DFT results

- ML InSe/Ga(010): r²SCAN+rVV10 with HSE06 band edges (remark: this method failed a lab check: a barrier's change between two contacts, against spectra) φ_Bn 0.28 eV, φ_Bp 2.132 eV
- BaCdBO3F [P-6]: r²SCAN volume per atom 14.9 Å³ per atom
- MnRhPtCu [Pmmm]: r²SCAN Mn-site V_zz 1.63 ×10²¹ V/m², Mn NQCC (absolute value) 13.0 MHz, maximum manganese nuclear quadrupole resonance (NQR) frequency 3.87 MHz, Rh-site V_zz -3.36 ×10²¹ V/m², asymmetry parameter of the electric field gradient at Rh 0.36
- Sc3AlO6 [R-3], Al 2p photoelectron line, reference: aluminium, in space group 225: r²SCAN E_B measured from E_VBM 71.40 eV, shift in binding energy -1.30 eV, initial-state CLS -3.43 eV, final-state contribution to the CLS 2.13 eV
- orthorhombic NdCoO3: r²SCAN+U single-crystal elastic constant C44 105 GPa, single-crystal elastic constant C55 127 GPa, single-crystal elastic constant C66 104 GPa
- InCrTe4 [C2/m]: r²SCAN+rVV10 avg. Bader vol. (In) 20.4 Å^3, avg. Bader vol. (Cr) 12.6 Å^3, avg. Bader vol. (Te) 33.9 Å^3
- burpalite (Na2CaZrSi2O7F2), magnesium-on-sodium substitution, crystallographic site 4e, x/a = 0.11, y/b = 0.07, z/c = 0.12: r²SCAN with HSE06 band edges ε(0/1+) − E_v 5.91 eV, E_c − ε(0/1+) 0.83 eV
- C28H22N4 [P-1]: r²SCAN + SOC r²SCAN bandgap including SOC 2.02 eV
- Ba2Pt4CuGa3 [P-4m2]: r²SCAN Ba-site V_zz -1.00 ×10²¹ V/m², asymmetry parameter of the electric field gradient at Ba 0.86, Ba NQCC (absolute value) 5.73 MHz, maximum barium nuclear quadrupole resonance (NQR) frequency 3.20 MHz, Cu-site V_zz 0.73 ×10²¹ V/m², asymmetry parameter of the electric field gradient at Cu 0.00
- Pt3AgB [P-6m2]: r²SCAN reflectivity (450 nm) 48 %, reflectivity (550 nm) 59 %, reflectivity (633 nm) 64 %, reflectivity (650 nm) 65 %
- Sm2CdGe2 [P4/mbm]: r²SCAN absorptive part of the interband relative permittivity at 0.5 eV 21, absorptive part of the interband relative permittivity at 0.75 eV 20, absorptive part of the interband relative permittivity at 1 eV 17, absorptive part of the interband relative permittivity at 1.25 eV 19, absorptive part of the interband relative permittivity at 1.5 eV 18, absorptive part of the interband relative permittivity at 2 eV 21
- CmSi2 [I41/amd]: r²SCAN worst-axis resistivity scaling figure of merit ρ_0 × λ 19.5 ×10⁻¹⁶ Ω m²
- Ag3CuBr8 [R-3m], at 1 GPa: PBEsol+DMFT maximum long-time d-shell magnetic moment in the paramagnetic phase 0.002 Bohr magnetons, maximum equal-time d-shell moment 0.215 Bohr magnetons, quasi-particle mass in units of the bare band mass 1.000
- Gd2BiI2 [P-3m1]: r²SCAN+rVV10 volume per atom 36.0 Å³ per atom
- NaCu2O2 [Pnma]: r²SCAN m*_h,b 1.3 mₑ, hole effective mass along the a axis 2.3 mₑ
- CsHS [P21/m], keeping the CsHSe lattice: r²SCAN+D3(BJ)-ATM lowest q = 0 optical phonon frequency ν_opt (minus sign if imaginary) 28.38 1/cm, one-third of the trace of the high-frequency dielectric tensor 2.598, n_avg (long-wavelength limit, mean over directions) 1.612